DFT results

r²SCAN gives MnPdF6 (space group R-3) (remark: the magnetic order is undecided) a highest magnetic moment on any atom of 2.37 Bohr magnetons, a volume magnetization μ0M of 0.12 T and an energy of the lowest non-ferromagnetic order relative to the ferromagnetic state of -16 meV per magnetic atom.